DFT results

Calculations on P-3m1 La2O3(0001) on P63/mmc Ru(0001) with r²SCAN+rVV10 (remark: this method missed its lab check) yield an electronic contribution to the film's out-of-plane dielectric constant of 4.41.

With r²SCAN+rVV10, we obtain for a cubic SrF2 (110)/β-Mo2N (001) junction (remark: this method missed its lab check) an electronic contribution to the film's out-of-plane dielectric constant of 2.18.